DFT results

Formula	Space group	Case	Functional	Remark	Result	expt.
In$_{5}$PtRh$_{4}$	P4/mmm	-	r2SCAN	-	states at Fermi level with spin-orbit coupling 0.37 per eV per atom	-
PtNi$_{4}$Nb	F$\bar{4}$3m	-	r2SCAN	-	states at the Fermi level per eV per atom of its element (Nb 4d) 0.43; states at the Fermi level per eV per atom of its element (Ni 3d) 0.54; states at the Fermi level per eV per atom of its element (Pt 5d) 0.23	-
(001)-oriented Ba$_{2}$LaC$_{3}$O$_{9}$F surface	P2$_{1}$/m	outermost layer O, subsurface C, from the bulk band edges	HSE06	-	surface electron affinity 0.27 eV	-
MnSnCl6	P312	on the lattice of MgSnCl6	PBEsol	-	mean distance to the nearest neighbour 2.475 Å; mean distance from the Mn site to its 6 nearest neighbours 2.494 Å	-
Hg$_{2}$CdMgSe$_{4}$	Pmm2	-	OFR2	-	calculated band gap 0.23 eV	-
TiFe$_{2}$Ba$_{3}$O$_{9}$	P$\bar{3}$m1	-	HSE06	-	calculated band gap 1.57 eV	-
In$_{6}$Y$_{5}$Sr	Immm	-	r2SCAN	-	mean Bader basin volume (Sr) 19.7 Å³; mean Bader basin volume (Y) 18.9 Å³; mean Bader basin volume (In) 35.7 Å³	-
PbClI	P4/nmm	-	rev-vdW-DF2	-	calculated smallest direct gap 2.666 eV	-
GaAg$_{2}$GeTe$_{4}$	I$\bar{4}$	Zn atom occupying a Ga lattice site, substituted fraction x = 1/4	r2SCAN+rVV10	doubtful: it includes the strain energy of another functional's geometry	substitution energy -0.44 eV	-
In$_{3}$AuY$_{2}$	Pmm2	-	r2SCAN	-	electrons per atom (filled shells, In 5p) 2.3; band centre from the Fermi level (filled shells, In 5p) -2.86 eV	-
MnMgSe$_{2}$	Pna2$_{1}$	-	r2SCAN+rVV10 shifted to the HSE06 gap	-	refractive index at long wavelengths 2.23; electronic permittivity 4.97; refractive index at 589 nm 2.35; birefringence at long wavelengths 0.027; birefringence at 589 nm 0.036; Abbe number 14	-
GaZn$_{2}$AgTe$_{4}$	I$\bar{4}$2m	300 K	r2SCAN+rVV10	-	frequency below which heat is carried (50%) 26 cm-1; frequency below which heat is carried (90%) 72 cm-1	-
Zn$_{2}$SSe	R3m	-	AM05	-	calculated band gap 1.50 eV	-
ZnSiO3	R3c	-	r2SCAN	-	calculated smallest direct gap 4.581 eV	-
RaSrCu2O4	P4/mmm	-	r2SCAN+U	-	field gradient Vzz (Cu) -2.78 ×10²¹ V/m²; field gradient's asymmetry (Cu) 0.00; quadrupole coupling size (Cu) 14.8 MHz; highest NQR line (Cu) 7.38 MHz; field gradient Vzz (O) 13.5 ×10²¹ V/m²; field gradient's asymmetry (O) 0.51	-
Rh$_{4}$MgY$_{5}$	P4/mmm	-	r2SCAN	-	bulk modulus 82 GPa	-
MnLiH$_{4}$P$_{4}$O$_{14}$	P$\bar{1}$	-	r2SCAN+U+rVV10	-	electron mass (at 3° from c) 23 m_e	-
tysonite LaF$_{3}$	P$\bar{3}$c1	-	HSE06	-	calculated least direct gap 9.78 eV; calculated band gap with spin-orbit coupling 9.69 eV; calculated least direct gap with spin-orbit coupling 9.69 eV	band gap = 10.0 eV (approximate), band gap = 9.7 eV
cubic VO	-	-	vdW-DF3-opt2	-	spin moment of V 1.70 μB	-
tetragonal MoNiSr$_{2}$O$_{6}$	-	-	r2SCAN+U	-	shear modulus 61 GPa; Young's modulus 160 GPa	-
cubic ZnIn2S4	Fd-3m	Zn vacancy	r2SCAN with HSE06 band edges	further charges may be stable	transition level above valence band (+4/+2) 0.81 eV; transition level below conduction band (+4/+2) 1.55 eV; transition level above valence band (+2/-2) 0.90 eV; transition level below conduction band (+2/-2) 1.46 eV	-
Ir$_{2}$RhW	Ama2	-	r2SCAN	-	formation energy -0.35 eV/atom	-
Sr$_{5}$Sb$_{3}$F	I4/mcm	600 K	r2SCAN+rVV10	-	lattice thermal conductivity within one 100 nm grain (a) 0.51 W/(m K); lattice thermal conductivity within one 100 nm grain (b) 0.51 W/(m K); lattice thermal conductivity within one 100 nm grain (c) 0.49 W/(m K)	-
Cd$_{7}$MgTe$_{8}$	F$\bar{4}$3m	neutral Te vacancy, Wyckoff position 16e at (0.62, 0.62, 0.62), Te-rich limit	r2SCAN+rVV10	-	formation energy 2.86 eV	-
TiAl/GaP(110)	-	-	r2SCAN	-	interface energy -0.28 J/m²	-
FeSi-type RuSi	P2$_{1}$3	(001) plane strained biaxially by +1.5%	SevenNet-0 (machine-learned potential)	-	energy relative to the unstrained cell 2.746 meV/atom; mean in-plane stress, positive in tension 2.273 GPa	-
Sr2UMoO6	P21/c	-	r2SCAN+U	-	quadrupole coupling size (Mo) 0.302 MHz; highest NQR line (Mo) 0.084 MHz	-
C$_{8}$H$_{10}$CoN$_{4}$O$_{6}$S$_{2}$	P$\bar{1}$	-	r2SCAN+rVV10	-	rms displacement at 298 K (O, a) 0.147 Å; rms displacement at 298 K (O, b) 0.143 Å; rms displacement at 298 K (O, c) 0.114 Å; rms displacement at 298 K (N, a) 0.121 Å; rms displacement at 298 K (N, b) 0.117 Å; rms displacement at 298 K (N, c) 0.097 Å	-
Fe$_{5}$Cr	Cmmm	-	r2SCAN	-	unscreened plasma energy of free electrons 4.01 eV; least unscreened plasma energy over polarisations 3.47 eV; lowest plasmon 15.86 eV; sunlight absorbed by an opaque piece 38 %; daylight through a 10 nm film 15 %; width of hyperbolic range 0.00 eV	-
WTaS$_{2}$Se$_{2}$	P$\bar{3}$m1	-	r2SCAN+D3(BJ)	-	bulk modulus 57 GPa	-
CuY$_{6}$Cs$_{5}$Se$_{12}$	P321	-	r2SCAN+rVV10	-	density 4.81 g/cm³; energy above competing phases 21 meV/atom; cohesive energy 4.70 eV/atom	-
Ga$_{2}$TeSe$_{2}$	P1	-	r2SCAN	-	hole mass (harmonic mean over directions) 0.366 m_e; energy of mixing from Ga2Se3 and Ga2Te3 in the Cc structure 9.314 meV/atom	-